DFT results

YZnAsO (P4/nmm), nitrogen-for-oxygen substitution, in the growth that favours it most
functional: r²SCAN with HSE06 band edges
formation energy with Fermi level at valence band top (charge -1): 1.18 eV

Ba2GaZrTe5 (Cmc21)
functional: r²SCAN+rVV10
bulk modulus: 34 GPa

BaGe4O9 (P321)
functional: DFT-r2SCAN
strongest infrared line: 559 cm-1
strongest infrared line's intensity: 1474 km/mol
total infrared intensity: 8813 km/mol
highest polar longitudinal frequency: 901 cm-1

Ta₈NiSi₃ (P422)
functional: MACE-MPA-0 (machine-learned potential)
lowest optical phonon at the zone centre (negative if imaginary): 84.93 cm⁻¹